When beta-MgAgSb is calculated with r²SCAN, the unit cell volume (6 atoms) is 133.1 Å³.

When ordered In0.5Ga0.5N in No. 156 is calculated with PET-MAD-S 1.6 (machine-learned potential), the unit cell volume (4 atoms) is 53.77 Å³.

We ran PBEsol+U on LaAgTi2O6 in No. 123 and found that its unit cell volume (10 atoms) is 118.1 Å³ and its volume per atom is 11.81 Å³.

We ran rVV10 on GaSBr in C2/m and found that its unit cell volume (Z = 4) is 315.1 Å³ and its volume per atom is 26.26 Å³.

We ran rVV10 on CS2 in No. 136 and found that its unit cell volume is 154.8 Å³ and its number of atoms in the cell is 6.

When MoSeCl3 in No. 15 is calculated with r2SCAN+rVV10, the unit cell volume is 969.6 Å³ and the number of formula units Z is 8.

When ZrSi2C3 in Imm2 is calculated with PBE0-1/3, the unit cell volume is 144.0 Å³ and the number of formula units Z is 2.

When Cu2ScGaO4 in No. 164 is calculated with rSCAN, the unit cell volume is 94.63 Å³, the number of formula units Z is 1 and the volume per atom is 11.83 Å³.

When NaAgCdPbO4 in No. 82 is calculated with vdW-DF3-opt1, the unit cell volume is 266.5 Å³ and the number of formula units Z is 2.

We ran GGA-PBEsol on Hf2RhNiCu2Al2 in No. 115 and found that its unit cell volume is 116.0 Å³ and its number of formula units Z is 1.

When La2PtSn3 in No. 8 is calculated with r²SCAN, the unit cell volume is 319.4 Å³, the number of atoms in the cell is 12 and the volume per atom is 26.62 Å³.

We ran r²SCAN on La2AuCu in No. 31 and found that its unit cell volume is 211.1 Å³ and its number of formula units Z is 2.

We ran r²SCAN on Hg2(HF2)F4 in C2/m and found that its unit cell volume (18 atoms) is 294.3 Å³.

We ran GGA-PBEsol on Sb2Te2Se in No. 71 and found that its unit cell volume is 303.9 Å³ and its number of formula units Z is 2.

We ran r²SCAN on Mo2Ru3Al in No. 123 and found that its unit cell volume (Z = 1) is 84.98 Å³.

When Co2SiO4 in Fd-3m is calculated with GGA-PBE, the unit cell volume (Z = 8) is 542.8 Å³.

We ran SevenNet-0 (machine-learned potential) on IrSi in No. 221 and found that its unit cell volume is 26.85 Å³ and its number of atoms in the cell is 2.

When CdPbP2 in No. 122 is calculated with r²SCAN, the unit cell volume is 433.5 Å³ and the number of formula units Z is 4.

We ran r2SCAN0 on MnO in Cmc21 and found that its unit cell volume (8 atoms) is 105.1 Å³ and its volume per atom is 13.14 Å³.

We ran SevenNet-0 (machine-learned potential) on Ti3MoCo2SiGe2 in Pm and found that its unit cell volume is 128.9 Å³ and its number of formula units Z is 1.

We ran r2SCAN+rVV10 on PdHg4 in No. 229 and found that its unit cell volume (10 atoms) is 241.8 Å³ and its volume per atom is 24.18 Å³.

When PtAl4Ge in P4/mmm is calculated with r²SCAN, the unit cell volume (6 atoms) is 106.9 Å³.

When KLi2Sb in No. 225 is calculated with AM05, the unit cell volume (16 atoms) is 367.7 Å³.

We ran SCAN+rVV10 on Cs2Na2Mg4AsP3 in No. 107 and found that its unit cell volume (24 atoms) is 651.1 Å³ and its volume per atom is 27.13 Å³.